Calculated properties

We ran vdW-DF3-opt1 on Mg2ScAu (F-43m) and found that its formation energy from the elements is -0.45 eV atom⁻¹.
We ran PBEsol on Ir2GaSn (P-6m2) and found that its formation energy from the elements is -0.18 eV atom⁻¹.
We ran r2SCAN on K2Hf(BO3)2 (R-3m) and found that its formation energy from the elements is -2.87 eV atom⁻¹.
We ran r2SCAN on MnNi3Ga2 (P-3m1) and found that its formation energy from the elements is -0.37 eV atom⁻¹.